crystal; symmetry; functional; result
CuAlTe2; I-42d; r²SCAN and r²SCAN+rVV10; "largest Pockels coefficient 2.49 pm/V; largest n3r 62.8 pm/V; largest n3r over the permittivity along the field 6.25 pm/V"
half-Heusler YNiBi; -; r2SCAN meta-GGA; "largest Pockels coefficient 8.50 pm/V; largest n3r 741 pm/V; largest n3r over the permittivity along the field 32.9 pm/V; refractive index 4.433"
tetragonal spinel LiZnNbO4; P4322; r2SCAN meta-GGA; "largest Pockels coefficient 0.46 pm/V; largest n3r 4.00 pm/V; largest n3r over the permittivity along the field 0.28 pm/V"
Sc4Zr3O12; P1; r2SCAN meta-GGA; "largest Pockels coefficient 0.53 pm/V; largest n3r 5.25 pm/V; largest n3r over the permittivity along the field 0.21 pm/V"
Ba5Sc6O14; Cmc21, #36; r2SCAN meta-GGA; "largest Pockels coefficient 2.09 pm/V; largest n3r 13.2 pm/V; largest n3r over the permittivity along the field 0.96 pm/V"
Ho3GaO6; Cmc21, #36; r2SCAN meta-GGA; "largest Pockels coefficient 1.91 pm/V; largest n3r 15.0 pm/V; largest n3r over the permittivity along the field 1.14 pm/V"
TiNb(PO4)3; R3c, #161; r2SCAN meta-GGA; "largest Pockels coefficient 0.54 pm/V; largest n3r 3.60 pm/V; largest n3r over the permittivity along the field 0.28 pm/V"
ZnTeO4; Pnc2; r2SCAN meta-GGA; "largest Pockels coefficient 1.77 pm/V; largest n3r 16.7 pm/V; largest n3r over the permittivity along the field 1.48 pm/V"
Zn3Al2S6; R3; r2SCAN meta-GGA; "largest Pockels coefficient 1.17 pm/V; largest n3r 12.8 pm/V; largest n3r over the permittivity along the field 1.65 pm/V"
SrAlSi5O2N7; P1, #1; r2SCAN meta-GGA; "largest Pockels coefficient 4.66 pm/V; largest n3r 31.3 pm/V; largest n3r over the permittivity along the field 2.21 pm/V"
YInS2; R3m; r²SCAN and r²SCAN+rVV10; "largest Pockels coefficient 14.3 pm/V; largest n3r 363 pm/V; largest n3r over the permittivity along the field 7.38 pm/V"
Li8SiO6; P63cm, #185; r2SCAN meta-GGA; "largest Pockels coefficient 1.59 pm/V; largest n3r 6.81 pm/V; largest n3r over the permittivity along the field 1.01 pm/V"
LaYCu2O2Te2; P4mm; r2SCAN meta-GGA; "largest Pockels coefficient 1.48 pm/V; largest n3r 36.4 pm/V; largest n3r over the permittivity along the field 2.13 pm/V"
MgCdSn2P4; I-4, #82; r²SCAN and r²SCAN+rVV10; "largest Pockels coefficient 3.71 pm/V; largest n3r 103 pm/V; largest n3r over the permittivity along the field 8.79 pm/V"
Zn3InAlO6; R3m, #160; r2SCAN meta-GGA; "largest Pockels coefficient 0.89 pm/V; largest n3r 6.58 pm/V; largest n3r over the permittivity along the field 0.66 pm/V"
NaYMgWO6; P21, #4; r2SCAN meta-GGA; "largest Pockels coefficient 2.30 pm/V; largest n3r 18.1 pm/V; largest n3r over the permittivity along the field 1.02 pm/V"